First-principles data

sodium lanthanum tantalum oxide NaLa2TaO6 (R3), neutral point defect Na_La (site 1 of 2), 30-atom cell | r2SCAN (remark: doubtful: the cell, or its vacuum, may be too small for this result) | mean outward shift of the defect site's first shell of neighbours 0.092 Å | largest shift of a host atom 0.751 Å
intermetallic PtIn (C2/m) | r2SCAN | computed band gap 0.00 eV
lanthanum iridium telluride La4IrTe3 (P2/c) | r2SCAN+rVV10 | plasma frequency 1.18 eV | rms Fermi velocity 1.76 ×10⁵ m/s | resistivity times mean free path 67.7 ×10⁻¹⁶ Ω m² | lowest plasma frequency 1.03 eV | highest plasma frequency 1.26 eV | resistivity times mean free path along best axis 58.9 ×10⁻¹⁶ Ω m²
Ni2Mn3V(PO4)6 (P1) | r2SCAN+U shifted to the HSE06 gap | refractive index at long wavelengths 1.94 | electronic permittivity 3.78 | refractive index at 589 nm 2.12 | birefringence at long wavelengths 0.067 | birefringence at 589 nm 0.233 | onset of direct absorption at 1 per μm 2.39 eV
MAX-phase CGaV2 | r2SCAN | resistivity times mean free path along worst axis 18.7 ×10⁻¹⁶ Ω m²
SrAg3Ga9 (C2/m) | r2SCAN | electrons per atom (filled shells, Ag 4d) 9.7 | band centre from the Fermi level (filled shells, Ag 4d) -5.63 eV | electrons per atom (filled shells, Ga 4s) 1.3 | band centre from the Fermi level (filled shells, Ga 4s) -5.86 eV | electrons per atom (filled shells, Ga 4p) 2.1 | band centre from the Fermi level (filled shells, Ga 4p) -3.89 eV
intermetallic LuNiGa (Pnma) | r2SCAN | resistivity times mean free path along worst axis 25.0 ×10⁻¹⁶ Ω m²
Zr3Al5 (Pmmm) | r2SCAN | interband ε2 (3 eV) 17 | interband ε2 (5 eV) 12
cubic O8Ti3Zn2, holes | r2SCAN with spin–orbit coupling | Seebeck coefficient at 900 K (doping 1e+18 per cm³) 825 μV/K | Seebeck coefficient at 900 K (doping 1e+19 per cm³) 627 μV/K | Seebeck coefficient at 900 K (doping 1e+20 per cm³) 428 μV/K | Seebeck coefficient at 900 K (doping 1e+21 per cm³) 231 μV/K
lanthanum fluoride LaF3 (P63/mmc) | r2SCAN (remark: without LO-TO splitting) | highest zone-center phonon 451 cm-1
Cu2ZnZrS4 (I-42m) | r2SCAN | electronic permittivity 8.14 | ionic permittivity 3.03 | refractive index 2.85 | birefringence 0.101 | reflectance below the gap 0.231 | electronic polarisability 26.7 Å³ per formula unit
Ag2Sn (P-62m), Pb substituting for Ag (13-fold site), 1 in 18 | r2SCAN+SOC (remark: doubtful: it includes the strain energy of another functional's geometry) | substitution energy 0.53 eV